Task: estimate the r2SCAN result for In<sub>7</sub>NAs<sub>6</sub> (R3m, No. 160).
Answer: volume per atom 26.6 Å3/atom

Task: estimate the SevenNet-0 (machine-learned potential) result for V<sub>2</sub>CSn MAX phase.
Answer: volume per atom 13.4 Å3/atom

Task: estimate the PET-OMAD-S+D3(BJ) (machine-learned potential) result for Ba<sub>2</sub>GeSiN<sub>4</sub> (I-4, No. 82).
Answer: volume per atom 14.6 Å3/atom

Task: estimate the r2SCAN result for Al5P2As3 (I-4m2) (-1% biaxial strain in the (110) plane).
Answer: volume per atom 21.7 Å3/atom